According to r2SCAN0, vaterite-type YBO3 in C2/c has a calculated minimum direct band gap of 8.37 eV, a ρ$_{calc}$ of 4.57 g/cm^3 and a decomposition energy ΔE$_d$ (compound minus competing phases) of -91 meV atom⁻¹.

At the r²SCAN level, Sn$_6$Au$_4$Rh$_2$Hf$_5$ in Cm, No. 8 shows a cell volume per atom of 22.8 Å3/atom.

At the optB86b-vdW level, BaSb$_2$ in P2$_1$/m, No. 11 shows a ρ$_{calc}$ of 6.09 g/cm^3, a decomposition energy ΔE$_d$ (compound minus competing phases) of -26 meV atom⁻¹ and a density of states at the Fermi energy of 0.13 per eV per atom.

At the r²SCAN level, TiNb2Mo in Fm-3m shows a ρ$_{calc}$ of 8.03 g/cm^3, a cohesive energy per atom of 5.82 eV atom⁻¹ and a density of states at the Fermi energy of 1.05 per eV per atom.

According to r²SCAN, Sc2TcSi in Fm-3m has a calculated E$_{gap}$ of 0.00 eV.

At the r²SCAN level, Sc$_2$CSe in R$\bar{3}$m, No. 166 shows a ρ$_{calc}$ of 4.60 g/cm^3, a decomposition energy ΔE$_d$ (compound minus competing phases) of 7 meV atom⁻¹, a cohesive energy per atom of 5.93 eV atom⁻¹ and a density of states at the Fermi energy of 0.05 per eV per atom.

According to r²SCAN, GaB$_2$N$_2$P in P3m1, No. 156 has a directionally averaged hole effective mass (harmonic mean) of 0.357 m_e.

According to r²SCAN, La3MnPO3Te in P4/nmm has a formation enthalpy of -2.83 eV atom⁻¹.